Calculated properties

- MgLaCd2 (space group No. 225): r²SCAN+SOC electronic density of states near the Fermi level (within about 0.2 eV) 0.391 states/eV per atom, average Fermi velocity 7.441 10⁵ m/s
- NbTi3P2 (space group No. 107): MS-PBEl (remark: doubtful: the average over energy may be far from the value at the Fermi level itself, and can even change the other way) electronic density of states near the Fermi level (within about 0.2 eV) 0.574 states/eV per atom
- VRu3 (space group Pm-3m): rSCAN electronic density of states near the Fermi level (within about 0.2 eV) 1.126 states/eV per atom, average Fermi velocity 4.592 10⁵ m/s
- Ca2WInO6 (space group No. 225), at 8 GPa: LDA (remark: doubtful: the average over energy may be far from the value at the Fermi level itself, and can even change the other way) electronic density of states near the Fermi level (within about 0.2 eV) 0.696 states/eV per atom
- TaMoRu3Pt3 (space group No. 187): PBEsol electronic density of states near the Fermi level (within about 0.2 eV) 0.575 states/eV per atom, Hill shear modulus 157.0 GPa, VRH Young's modulus 403.6 GPa, single-crystal elastic constant C11 511.2 GPa, single-crystal elastic constant C12 220.7 GPa, single-crystal elastic constant C13 189.5 GPa
- YScNb3C4 (space group No. 8), +2.4% biaxial strain in the (001) plane: rev-vdW-DF2 electronic density of states near the Fermi level (within about 0.2 eV) 0.386 states/eV per atom
- SrMoO3 (space group Imma), +6.75% shear strain between [100] and [001]: PBEsol electronic density of states near the Fermi level (within about 0.2 eV) 0.406 states/eV per atom, energy difference ΔE with respect to the unstrained lattice 19.20 meV atom⁻¹, shear stress 7.189 GPa
- TaCoNi2Si5 (space group No. 44): PBEsol electronic density of states near the Fermi level (within about 0.2 eV) 0.315 states/eV per atom
- Y2Pt6P (space group No. 166): PBEsol electronic density of states near the Fermi level (within about 0.2 eV) 0.319 states/eV per atom, Hill shear modulus 70.57 GPa, VRH Young's modulus 189.0 GPa, single-crystal elastic constant C11 306.8 GPa, single-crystal elastic constant C12 129.9 GPa, single-crystal elastic constant C13 149.5 GPa
- LaNiRuSi2 (space group No. 129): r2SCAN electronic density of states near the Fermi level (within about 0.2 eV) 0.493 states/eV per atom
- ordered In0.75Ga0.25P0.25Sb0.75 (space group No. 160), at 1.5 GPa: r²SCAN+D4 electronic density of states near the Fermi level (within about 0.2 eV) 0.028 states/eV per atom
- InAg3 (space group No. 47): HSE06 electronic density of states near the Fermi level (within about 0.2 eV) 0.265 states/eV per atom, average Fermi velocity 12.20 10⁵ m/s
- CaPdAl6 (space group No. 123): AM05 electronic density of states near the Fermi level (within about 0.2 eV) 0.287 states/eV per atom
- Ga2B3N3P2 (space group No. 119): PBEsol electronic density of states near the Fermi level (within about 0.2 eV) 0.260 states/eV per atom
- Cr2Hf2C3 (space group No. 160), +2% biaxial strain in the (10-10) plane, other dimensions held: AM05 (remark: doubtful: the average over energy may be far from the value at the Fermi level itself, and can even change the other way) electronic density of states near the Fermi level (within about 0.2 eV) 0.320 states/eV per atom
- CrB-type NbB (space group Cmcm), +1.6% biaxial strain in the (001) plane, other dimensions held: r²SCAN+D3(BJ) electronic density of states near the Fermi level (within about 0.2 eV) 0.235 states/eV per atom, average Fermi velocity 6.071 10⁵ m/s, energy difference ΔE with respect to the unstrained lattice 11.71 meV atom⁻¹, average in-plane stress (tensile positive) 10.01 GPa
- Ti4MoCu3 (space group No. 123): PBEsol electronic density of states near the Fermi level (within about 0.2 eV) 1.021 states/eV per atom, spin polarization P close to the Fermi level -1.99 %, maximum local spin moment 0.557 μ_B
- antiperovskite Sc3InN (space group Pm-3m), -2% uniaxial strain along [111]: r2SCAN electronic density of states near the Fermi level (within about 0.2 eV) 0.467 states/eV per atom, energy difference ΔE with respect to the unstrained lattice 4.868 meV atom⁻¹, axial stress under uniaxial loading (tensile positive) -4.489 GPa
- TiHfAu (space group P-3m1): r²SCAN+rVV10 electronic density of states near the Fermi level (within about 0.2 eV) 0.993 states/eV per atom
- SrRhNi (space group No. 74): HISS electronic density of states near the Fermi level (within about 0.2 eV) 0.458 states/eV per atom
- Cs2NbBr2I4(1 1 0) (space group No. 12), 13.6 Å film: PBEsol electronic density of states near the Fermi level (within about 0.2 eV) 1.077 states/eV per atom
- Sr2ZnIn3 (space group No. 8): OFR2 electronic density of states near the Fermi level (within about 0.2 eV) 0.349 states/eV per atom
- Hf8Pt (space group I4/mmm): SCAN+rVV10 electronic density of states near the Fermi level (within about 0.2 eV) 1.389 states/eV per atom
- Ti5Pd(1 0 0) (space group No. 65), 6.6 Å film: r2SCAN electronic density of states near the Fermi level (within about 0.2 eV) 1.619 states/eV per atom
- Ni2Se3 (space group No. 148), -1% biaxial strain in the (0001) plane: HSE06 electronic density of states near the Fermi level (within about 0.2 eV) 0.333 states/eV per atom
- Mo3CrAl2C2 (space group No. 156), +6.75% shear strain between [1-100] and [11-20]: r2SCAN electronic density of states near the Fermi level (within about 0.2 eV) 0.621 states/eV per atom, energy difference ΔE with respect to the unstrained lattice 23.58 meV atom⁻¹, shear stress 8.476 GPa
- TiZrWN3 (space group No. 174), on the lattice of TiNbWN3: MS-B86bl electronic density of states near the Fermi level (within about 0.2 eV) 0.488 states/eV per atom
- Rh8CuNi (space group P4/mmm): LDA electronic density of states near the Fermi level (within about 0.2 eV) 1.401 states/eV per atom
- CsAgAsCl6 (space group No. 5): TM (remark: doubtful: the average over energy may be far from the value at the Fermi level itself, and can even change the other way) electronic density of states near the Fermi level (within about 0.2 eV) 0.590 states/eV per atom
- CaAu2Si2 (space group No. 139): HSE06 electronic density of states near the Fermi level (within about 0.2 eV) 0.223 states/eV per atom
- FeAlSn (space group No. 107), +0.75% biaxial strain in the (001) plane: PBEsol electronic density of states near the Fermi level (within about 0.2 eV) 0.203 states/eV per atom, average Fermi velocity 5.686 10⁵ m/s, spin polarization P close to the Fermi level 80.71 %, maximum local spin moment 1.181 μ_B, E_MCA (positive: easy axis, negative: easy plane) 0.029 meV atom⁻¹, Ku 0.304 MJ/m³
- ZrRh4Ga3 (space group No. 166), -2% biaxial strain in the (0001) plane: PBEsol electronic density of states near the Fermi level (within about 0.2 eV) 0.514 states/eV per atom, energy difference ΔE with respect to the unstrained lattice 11.22 meV atom⁻¹, average in-plane stress (tensile positive) -6.072 GPa